Calculated properties

Fe<sub>3</sub>Ni<sub>4</sub>Zn [P4/mmm, No. 123], double counting: fixed, bands: r2scan, kelvin: 600 | r²SCAN+DMFT at 600 K with a fixed double counting | proportion of states on the magnetic ions at the poorer edge of the DMFT band gap, defined as 0 if the gap is absent or set by a broad band 0.00 % | average long-lived magnetic moment of the Fe atoms from DMFT 2.17 μB